Calculated properties

Within r2SCAN, trigonal Zr3C2N in P-3m1 is found to have a modulus of rigidity of 182 GPa, a modulus of elasticity of 435 GPa, a Poisson's ratio ν of 0.20, a theoretical density of 6.76 g/cm^3, a modulus of hydrostatic compression of 240 GPa and a Ranganathan–Ostoja-Starzewski anisotropy index of 0.00.
hexagonal Ti4InPN2 in P-6m2 was studied in r2SCAN, where its modulus of rigidity equals 114 GPa, its modulus of elasticity equals 280 GPa, its Poisson's ratio ν equals 0.23, its theoretical density equals 5.72 g/cm^3, its modulus of hydrostatic compression equals 171 GPa and its Ranganathan–Ostoja-Starzewski anisotropy index equals 0.05.